Simulation summary

r2SCAN gives cubic Ba₂MnNbO₆ in Fm3̄m (remark: not the ground state) a net moment of 4.0 μB/formula unit.
HSE06 predicts that orthorhombic FrMnBr₂Cl in Cmcm (remark: not the ground state) has a total spin moment of 5.0 μB/formula unit.
r2SCAN+rVV10 gives olivine Cd₂GeO₄ a magnetic moment per formula unit of 0.00 μB.
PBE predicts that tetragonal MgCoAl₂ in P4₂/mnm has a total spin moment per formula unit of 0.00 μB.
r2SCAN gives TbCu3Te3 in Pnnm (remark: 4f moments left out) a total magnetic moment of 0.00 μB/formula unit.
r2SCAN gives Hf5ZrC6 in C2/m a total magnetic moment of 0.00 μB/formula unit.
PBE gives tetragonal La₂YAuO₄ in P4/mmm a total magnetic moment per formula unit of 0.00 μB.
PBE+U gives orthorhombic Sr₄Fe₆MoO₁₆ in Fmm2 a net moment of 0.00 μB/formula unit.
PBEsol+SOC predicts that orthorhombic EuMg₂Ag in Cmcm (remark: other calculations of this phase find no net moment) has a total magnetic moment per formula unit of 7.01 μB.
PBE gives CaCO3 in P212121 a total magnetic moment per formula unit of 0.00 μB.
HSE06 gives monoclinic Sn₂CrTe₆ in C2/m (remark: another spin order may be lower) a total magnetic moment of 2.40 μB per formula unit.
r2SCAN predicts that rhombohedral FeCo₆Ga₃ in R3m has a total spin moment of 11.07 μB/formula unit.